According to r2SCAN shifted to the HSE06 gap, RbCu(SeO4)2 (C2/m) has a refractive index at 589 nm (at 21° from c) of 1.73, a refractive index at 589 nm (at 48° from a) of 2.44 and a refractive index at 589 nm (along b) of 2.52.
According to r2SCAN+rVV10 shifted to the HSE06 gap, PbHg2S2I2 (P4/mbm) has a refractive index at 589 nm (across c) of 2.97 and a refractive index at 589 nm (along c) of 2.89.
At the r2SCAN+rVV10 shifted to the HSE06 gap level, Cu2Ga2Te3S (C2) shows a refractive index at 589 nm (at 50° from c) of 3.60, a refractive index at 589 nm (along b) of 3.66 and a refractive index at 589 nm (at 24° from a) of 3.77.
According to r2SCAN shifted to the HSE06 gap + SOC, C7H6K3N3O4PbS3 (P2_1/m) has a refractive index at 589 nm (at 24° from c) of 1.69, a refractive index at 589 nm (along b) of 1.78 and a refractive index at 589 nm (at 40° from a) of 1.97.
According to r2SCAN shifted to the HSE06 gap + SOC, LiYI4 (P2/m) has a refractive index at 589 nm (at 44° from c) of 2.10, a refractive index at 589 nm (along b) of 2.15 and a refractive index at 589 nm (at 26° from a) of 2.20.
According to r2SCAN+rVV10 shifted to the HSE06 gap, Na3CeSc3Se8 (R-3m) has a refractive index at 589 nm (across c) of 3.00 and a refractive index at 589 nm (along c) of 2.51.
According to r2SCAN shifted to the HSE06 gap, K2LiBO3 (C2) has a refractive index at 589 nm (at 41° from a) of 1.57, a refractive index at 589 nm (along b) of 1.59 and a refractive index at 589 nm (at 28° from c) of 1.60.
At the r2SCAN+rVV10 shifted to the HSE06 gap level, NpOCl2 (Immm) shows a refractive index at 589 nm (along a) of 2.03, a refractive index at 589 nm (along b) of 1.96 and a refractive index at 589 nm (along c) of 1.83.